r2SCAN+rVV10 with HSE06 band edges run on ScAlN₂(110) [wurtzite (10-10)] deposited on AlSb(110) finished: valence offset (film less substrate) = -2.25 eV, conduction offset (film less substrate) = 0.406 eV
r2SCAN+rVV10 with HSE06 band edges run on BaSnF₆(101̄0) deposited on monoclinic HfZrO₄(001) [ferroelectric hafnia (100)] finished: valence offset (film less substrate) = -3.32 eV, conduction offset (film less substrate) = -1.29 eV
r2SCAN+rVV10 with HSE06 band edges run on NdScO₃(001) deposited on BAs(110) (remark: 4f levels left out) finished: valence offset (film less substrate) = -3.85 eV, conduction offset (film less substrate) = 0.52 eV
r2SCAN+rVV10 with HSE06 band edges run on P42/mnm MgF2(100) on Pm-3m BaSnO3(100), fit 2 finished: valence offset (film less substrate) = -3.19 eV, conduction offset (film less substrate) = 3.86 eV
r2SCAN+rVV10 with HSE06 band edges run on Ca₃SnO(100) deposited on Ca₄Sb₂O(001) finished: valence offset (film less substrate) = 2.26 eV, conduction offset (film less substrate) = 1.13 eV
r2SCAN+rVV10 with HSE06 band edges run on NiTiO₃(101̄1) deposited on Ba₂HfS₄(001) finished: valence offset (film less substrate) = -0.88 eV, conduction offset (film less substrate) = 1.67 eV
r2SCAN+rVV10 run on SrSnO₃(010) deposited on SrTiO₃(100) (remark: this method missed its lab check) finished: valence offset (film less substrate) = -0.39 eV, conduction offset (film less substrate) = 0.02 eV
r2SCAN+rVV10 with HSE06 band edges run on SrCaSn(100) deposited on ZnSb₂O₆(101) finished: valence offset (film less substrate) = 3.16 eV, conduction offset (film less substrate) = 0.96 eV
r2SCAN+rVV10 with HSE06 band edges run on Ca₄Bi₂O(001) deposited on Si(100), lattice match 2 finished: valence offset (film less substrate) = 0.192 eV, conduction offset (film less substrate) = -0.000483 eV
r2SCAN+rVV10 with HSE06 band edges run on P3121 Te(10-10) on P-4m2 InGaSb2(001) [zincblende (100)] finished: valence offset (film less substrate) = -0.14 eV, conduction offset (film less substrate) = 0.15 eV
r2SCAN+rVV10 with HSE06 band edges run on Ga₂Se₃(010) deposited on Ho₂O₃(110) (remark: 4f levels left out) finished: valence offset (film less substrate) = 2.65 eV, conduction offset (film less substrate) = -0.828 eV
r2SCAN+rVV10 with HSE06 band edges run on cubic ZnS(110) deposited on LaFeO₃(100) finished: valence offset (film less substrate) = 1.12 eV, conduction offset (film less substrate) = 0.864 eV
r2SCAN+rVV10 with HSE06 band edges run on Fd-3m Ge(110) on Pn-3m SiC2N4(110) finished: valence offset (film less substrate) = 2.49 eV, conduction offset (film less substrate) = -2.40 eV
r2SCAN+rVV10 with HSE06 band edges run on LiF(100) deposited on BiInO₃(100) finished: valence offset (film less substrate) = -2.56 eV, conduction offset (film less substrate) = 5.45 eV
r2SCAN+rVV10 with HSE06 band edges run on Fm-3m NaH(100) on P3121 AlAsO4(01-12) finished: valence offset (film less substrate) = 2.57 eV, conduction offset (film less substrate) = 1.23 eV
r2SCAN+rVV10 with HSE06 band edges run on R-3c CaCO3(21-34) on P21/m HfSe3(001) finished: valence offset (film less substrate) = -1.24 eV, conduction offset (film less substrate) = 5.07 eV